First-principles data

Compound, Symmetry, Method, Result
NiCoFeO4, #8, r2SCAN+U, maximum local magnetic moment 3.94 μB; μ_0M_s 0.32 T; energy of the lowest non-ferromagnetic order relative to the ferromagnetic state -92 meV per magnetic atom
Ti2VN3, #71, PBE, maximum local magnetic moment 0.60 μB; μ_0M_s 0.00 T; unsigned degree of spin polarisation at EF 0.0 %; energy of the lowest non-ferromagnetic order relative to the ferromagnetic state -10 meV per magnetic atom